We ran r2SCAN+D3(BJ)+SOC on the (001) surface of MgLa3Al (space group Cmcm) (5.4 Å film) and found that its electronic density of states near the Fermi level (within about 0.2 eV) is 1.030 states/eV per atom.

We ran HSE06 on the (10-10) surface of Ca2Pd6Sb3 (space group P-62m) (13.2 Å film) and found that its electronic density of states near the Fermi level (within about 0.2 eV) is 0.293 states/eV per atom.

We ran r2SCAN on Al4Ni5W (space group P4/mmm) (at the lattice parameters of WIr5Al4) and found that its electronic density of states near the Fermi level (within about 0.2 eV) is 0.659 states/eV per atom.

We ran r2SCAN on CuNb (space group P4/mmm) and found that its electronic density of states near the Fermi level (within about 0.2 eV) is 0.792 states/eV per atom and its ⟨vF⟩ is 5.599 10⁵ m/s.

When B19 NbPt (uniaxially strained by +0.8% along [001]) is calculated with LDA (VWN), the electronic density of states near the Fermi level (within about 0.2 eV) is 0.868 states/eV per atom and the ⟨vF⟩ is 3.997 10⁵ m/s.

We ran AM05 on BaSrCo2O6 (space group P-6m2) and found that its electronic density of states near the Fermi level (within about 0.2 eV) is 0.474 states/eV per atom, its spin polarisation in the vicinity of the Fermi level is -96.06 % and its largest local magnetic moment (spin contribution) is 0.791 μ_B.

When B4NiW3 (space group Cm) (under +3.6% shear between [100] and [010]) is calculated with r2SCAN+rVV10, the electronic density of states near the Fermi level (within about 0.2 eV) is 0.343 states/eV per atom, the elastic strain energy is 7.949 meV atom⁻¹ and the shear stress τ is 7.159 GPa.

We ran LDA on MoSi2-type AlCr2 (uniaxially strained by +2% along [100]) and found that its electronic density of states near the Fermi level (within about 0.2 eV) is 0.877 states/eV per atom and its ⟨vF⟩ is 2.662 10⁵ m/s.

We ran r2SCAN on CuPtZr4 (110) (space group P4/mmm) (d_slab = 9.3 Å) and found that its electronic density of states near the Fermi level (within about 0.2 eV) is 0.941 states/eV per atom.

We ran HISS on AgAl3Cu4 (11-20) (space group P3m1) (d_slab = 6.8 Å) and found that its electronic density of states near the Fermi level (within about 0.2 eV) is 0.233 states/eV per atom.

When W2TiS6 (space group P-6m2) is calculated with r2SCAN+D3(BJ), the electronic density of states near the Fermi level (within about 0.2 eV) is 0.177 states/eV per atom.

We ran rev-vdW-DF2 on MoNb2Te6 (space group C2/m) (remark: doubtful) and found that its electronic density of states near the Fermi level (within about 0.2 eV) is 0.372 states/eV per atom.